monoclinic HgB2O4 (space group #14) was studied in r2SCAN+rVV10, where its volume of the conventional unit cell equals 167.2 Å³ and its number of atoms in the cell equals 14.